formula	symmetry	method	result
orthorhombic Cd4 Mg1 O7 Zn2	Imm2, #44	r2SCAN+D4	unit cell volume 393.5 Å³; number of atoms in the cell 28; volume per atom 14.05 Å³
tetragonal Li1 N1 Ni2	P4/mbm, #127	DFT (r2SCAN)	cell volume 100.2 Å³; number of formula units Z 2
NaCl-type holmium antimonide	-	r2SCAN+rVV10	unit cell volume (8 atoms) 231.2 Å³; volume per atom 28.90 Å³
hexagonal Ag2 Al1	P$\bar{6}$2m, #189	DFT (r2SCAN)	conventional cell volume 148.0 Å³; number of atoms in the cell 9